DFT results

When trigonal C3 Ti1 Zr2 [P-3m1, No. 164] is calculated with DFT-PBEsol, the unit cell volume (6 atoms) is 70.78 Å³ and the volume per atom is 11.80 Å³.
We ran r²SCAN+rVV10 on monoclinic As1 Se1 Si1 [P2/m, No. 10] and found that its unit cell volume is 147.7 Å³ and its number of formula units Z is 2.
When orthorhombic Pd5 Re1 [Cmmm, No. 65] is calculated with DFT-r2SCAN, the unit cell volume (12 atoms) is 176.9 Å³.
When monoclinic Al2 Ir3 Li2 Ru3 Sn3 Ta5 [C2, No. 5] is calculated with DFT-r2SCAN, the unit cell volume is 593.6 Å³ and the number of formula units Z is 2.
We ran DFT-PBEsol on PbSiAs2 [I-42d] and found that its unit cell volume (16 atoms) is 386.5 Å³.
We ran LAK on tetragonal Ag2 Si1 [P4/nmm, No. 129] and found that its unit cell volume is 111.8 Å³, its number of atoms in the cell is 6 and its volume per atom is 18.63 Å³.
We ran DFT-HSE06 on CsRbH2I4 [I422] and found that its unit cell volume (16 atoms) is 672.1 Å³ and its volume per atom is 42.00 Å³.
When monoclinic Ge1 In1 K1 O6 Si1 [C2, No. 5] is calculated with DFT (LDA), the unit cell volume is 500.4 Å³ and the number of formula units Z is 4.
We ran DFT-r2SCAN on CrAl3 [Pm-3m] and found that its unit cell volume is 59.08 Å³ and its number of atoms in the cell is 4.
We ran DFT (LDA) on trigonal As4 Ga1 In5 Sb2 [P3m1, No. 156] and found that its unit cell volume (Z = 1) is 344.6 Å³.
When hexagonal La1 Ru2 [P6/mmm, No. 191] is calculated with DFT-PBE, the unit cell volume (3 atoms) is 69.24 Å³ and the volume per atom is 23.08 Å³.
When orthorhombic Mn3 Ni1 Se4 [Pmn21, No. 31] is calculated with DFT-r2SCAN, the unit cell volume is 380.2 Å³ and the number of formula units Z is 2.
We ran AM05 on hexagonal Ru1 Te2 Zr6 [P-62m, No. 189] and found that its unit cell volume is 188.6 Å³ and its number of atoms in the cell is 9.
When orthorhombic Co3 Fe4 Ni1 [Pmm2, No. 25] is calculated with SevenNet-l3i5 (machine-learned potential), the unit cell volume (Z = 1) is 89.14 Å³.
When monoclinic Cd2 S1 Se4 Te5 Zn8 [Pm, No. 6] is calculated with PET-OMat-S (machine-learned potential), the unit cell volume (20 atoms) is 548.3 Å³ and the volume per atom is 27.41 Å³.
When orthorhombic Ca1 Ge4 Ir4 Sr1 [Cmmm, No. 65] is calculated with DFT-PBEsol, the unit cell volume is 362.2 Å³ and the number of formula units Z is 2.
We ran rev-vdW-DF2 on PbSn3Se4 [Pm] and found that its unit cell volume (8 atoms) is 218.5 Å³.
When tetragonal Ga1 Hf1 Zr1 [P4/nmm, No. 129] is calculated with DFT-PBEsol, the unit cell volume (Z = 2) is 118.8 Å³.
When VTa4NbC6 [P3m1] is calculated with rSCAN, the unit cell volume (Z = 1) is 129.3 Å³.
When tetragonal Si1 Ti1 Zn2 [P4/mmm, No. 123] is calculated with vdW-DF2, the unit cell volume (4 atoms) is 62.52 Å³.
We ran DFT-r2SCAN on cubic Pt3 Rh1 [Pm-3m, No. 221] and found that its unit cell volume (Z = 1) is 59.59 Å³.
When tetragonal As2 Ge1 S4 Zn5 [P-4m2, No. 115] is calculated with DFT-r2SCAN, the unit cell volume (Z = 1) is 246.6 Å³ and the volume per atom is 20.55 Å³.
We ran DFT-PBEsol on thoreaulite (Ta2SnO6) and found that its unit cell volume is 464.7 Å³, its number of atoms in the cell is 36 and its volume per atom is 12.91 Å³.
When monoclinic Ga1 H3 K1 [P21/c, No. 14] is calculated with DFT-r2SCAN, the unit cell volume is 338.4 Å³, the number of atoms in the cell is 20 and the volume per atom is 16.92 Å³.
When Ti4Cr2AlSn [Pmmm] is calculated with DFT-r2SCAN, the unit cell volume (Z = 1) is 133.0 Å³.
When trigonal C1 N4 V2 Zr3 [P3m1, No. 156] is calculated with DFT-HSE06 (remark: doubtful), the unit cell volume (10 atoms) is 108.9 Å³ and the volume per atom is 10.89 Å³.
We ran DFT-PBEsol on Zn2Hg2SeTe3 [Pm] and found that its unit cell volume (8 atoms) is 238.0 Å³.
We ran DFT-r2SCAN on SiSe2 [Ibam] and found that its unit cell volume (Z = 4) is 367.0 Å³.
When chalcopyrite AuInTe2 is calculated with DFT-r2SCAN, the unit cell volume is 533.6 Å³, the number of formula units Z is 4 and the volume per atom is 33.35 Å³.
When rhombohedral As3 Ga5 P2 [R3m, No. 160] is calculated with MACE-MPA-0+D3(BJ) (machine-learned potential), the unit cell volume (hexagonal axes, 30 atoms) is 653.4 Å³.
When orthorhombic Ca3 Cu6 Ga5 [Immm, No. 71] is calculated with DFT-r2SCAN, the unit cell volume is 473.2 Å³ and the number of formula units Z is 2.
We ran rev-vdW-DF2 on hexagonal Ge3 O9 Sb2 [P63/m, No. 176] and found that its unit cell volume (28 atoms) is 420.7 Å³.